First-principles data

LaScO$_3$–PbSnO$_3$ heterointerface grown on PbSnO$_3$(001) by a dielectric-dependent hybrid+SOC => hole barrier from the first layer into the second -0.671 eV, theoretical first layer's gap 6.150 eV, theoretical second layer's gap 3.003 eV
In$_x$Al$_{1-x}$P (x = 0.5625)–InP heterointerface grown on InP(001) by HSE06+SOC => hole barrier from the first layer into the second -0.065 eV, theoretical first layer's gap 1.839 eV, theoretical second layer's gap 1.384 eV
AlN–Al$_x$Ga$_{1-x}$N (x = 0.1875) heterointerface grown on GaN(0001) by HSE06+SOC (remark: this method failed a lab check: barrier for holes) => hole barrier from the first layer into the second -0.360 eV
β-(In$_x$Ga$_{1-x}$)$_2$O$_3$ (x = 0.25)–β-Al$_x$In$_{1-x}$GaO$_3$ (x = 0.5) heterointerface grown on β-Al$_{0.5}$In$_{0.5}$GaO$_3$(010) by a dielectric-dependent hybrid+SOC (remark: this method failed a lab check: barrier for holes) => hole barrier from the first layer into the second -0.130 eV
KTaO3/Ba0.5Sr0.5Hf0.5Sn0.5O3 on SrHfO3(001) by a dielectric-dependent hybrid+SOC => hole barrier from the first layer into the second 0.539 eV, theoretical first layer's gap 3.568 eV, theoretical second layer's gap 6.703 eV
Al$_x$Ga$_{1-x}$As (x = 0.9375)–Ge heterointerface grown on Ge(110) by HSE06+SOC => hole barrier from the first layer into the second -1.205 eV, theoretical first layer's gap 1.963 eV, theoretical second layer's gap 0.716 eV
LaGaO$_3$–KTaO$_3$ heterointerface grown on LaGaO$_3$(001) by a dielectric-dependent hybrid+SOC => hole barrier from the first layer into the second 0.126 eV, theoretical first layer's gap 5.822 eV, theoretical second layer's gap 3.861 eV
LaAl$_x$Sc$_{1-x}$O$_3$ (x = 0.75)–SrHf$_x$Ge$_{1-x}$O$_3$ (x = 0.25) heterointerface grown on LaAl$_{0.75}$Sc$_{0.25}$O$_3$(001) by a dielectric-dependent hybrid+SOC => hole barrier from the first layer into the second 0.170 eV, theoretical first layer's gap 5.934 eV, theoretical second layer's gap 4.750 eV
Al$_x$Ga$_{1-x}$N (x = 0.75)–AlN heterointerface grown on AlN(0001) by HSE06+SOC (remark: this method failed a lab check: barrier for holes) => hole barrier from the first layer into the second 0.135 eV
La0.5Bi0.5ScO3/PbHfO3 on PbHf0.5Sn0.5O3(001) by a dielectric-dependent hybrid+SOC => hole barrier from the first layer into the second -0.140 eV, theoretical first layer's gap 3.853 eV, theoretical second layer's gap 3.601 eV
SrSn0.5Ti0.5O3–BiAl0.25Lu0.75O3 heterointerface, strained to SrSn0.5Ti0.5O3 (001) by a dielectric-dependent hybrid+SOC => hole barrier from the first layer into the second -1.001 eV, theoretical first layer's gap 5.251 eV, theoretical second layer's gap 3.500 eV
K0.5Na0.5SbO3/NaTa0.5Sb0.5O3 on SrTiO3(001) by a dielectric-dependent hybrid+SOC => hole barrier from the first layer into the second -0.044 eV, theoretical first layer's gap 2.540 eV, theoretical second layer's gap 5.286 eV
KTaO$_3$–K$_x$Ag$_{1-x}$TaO$_3$ (x = 0.5) heterointerface grown on SrTiO$_3$(001) by a dielectric-dependent hybrid+SOC => hole barrier from the first layer into the second -0.465 eV, theoretical first layer's gap 3.854 eV, theoretical second layer's gap 3.496 eV
BiSc$_x$Lu$_{1-x}$O$_3$ (x = 0.25)–Ba$_{0.5}$Sr$_{0.5}$Zr$_{0.5}$Ti$_{0.5}$O$_3$ heterointerface grown on Ba$_{0.5}$Sr$_{0.5}$Zr$_{0.5}$Ti$_{0.5}$O$_3$(001) by a dielectric-dependent hybrid+SOC => hole barrier from the first layer into the second 1.090 eV, theoretical first layer's gap 3.558 eV, theoretical second layer's gap 4.225 eV
Hg$_{0.0625}$Zn$_{0.9375}$Se$_{0.5}$Te$_{0.5}$–Al$_{0.75}$Ga$_{0.25}$As$_{0.6875}$Sb$_{0.3125}$ heterointerface grown on InP(110) by HSE06+SOC => hole barrier from the first layer into the second -0.448 eV, theoretical first layer's gap 1.755 eV, theoretical second layer's gap 1.602 eV
La$_{0.5}$Bi$_{0.5}$Al$_{0.75}$Sc$_{0.25}$O$_3$–LaGaO$_3$ heterointerface grown on LaGaO$_3$(001) by a dielectric-dependent hybrid+SOC => hole barrier from the first layer into the second 0.443 eV, theoretical first layer's gap 4.20 eV, theoretical second layer's gap 5.82 eV
In$_x$Al$_{1-x}$N (x = 0.0625)–AlN heterointerface grown on GaN(0001) by HSE06+SOC (remark: this method failed a lab check: barrier for holes) => hole barrier from the first layer into the second -0.0461 eV
SrSnO$_3$–BaZr$_x$Ti$_{1-x}$O$_3$ (x = 0.75) heterointerface grown on LaInO$_3$(001) by a dielectric-dependent hybrid+SOC => hole barrier from the first layer into the second -0.386 eV, theoretical first layer's gap 3.935 eV, theoretical second layer's gap 4.298 eV
KTa0.5Sb0.5O3/KTaO3 on AgNbO3(001) by a dielectric-dependent hybrid+SOC => hole barrier from the first layer into the second -0.357 eV, theoretical first layer's gap 5.353 eV, theoretical second layer's gap 3.830 eV
SrSnO$_3$–KNbO$_3$ heterointerface grown on SrSnO$_3$(001) by a dielectric-dependent hybrid+SOC => hole barrier from the first layer into the second -0.734 eV, theoretical first layer's gap 4.28 eV, theoretical second layer's gap 2.80 eV
PbGeO$_3$–LaAl$_x$Sc$_{1-x}$O$_3$ (x = 0.5) heterointerface grown on PbGeO$_3$(001) by a dielectric-dependent hybrid+SOC => hole barrier from the first layer into the second 0.781 eV, theoretical first layer's gap 0.824 eV, theoretical second layer's gap 5.663 eV
β-Al0.25In0.25Ga1.5O3/β-Ga2O3 on β-Ga2O3(010) by a dielectric-dependent hybrid+SOC (remark: this method failed a lab check: barrier for holes) => hole barrier from the first layer into the second 0.0284 eV
Sr0.5Pb0.5SnO3/Ba0.5Sr0.5ZrO3 on Ba0.5Sr0.5ZrO3(001) by a dielectric-dependent hybrid+SOC => hole barrier from the first layer into the second 0.809 eV, theoretical first layer's gap 3.025 eV, theoretical second layer's gap 5.496 eV
Mg0.25Zn0.75O/ZnO on ZnO(0001) by HSE06+SOC (remark: this method failed a lab check: barrier for holes) => hole barrier from the first layer into the second -0.203 eV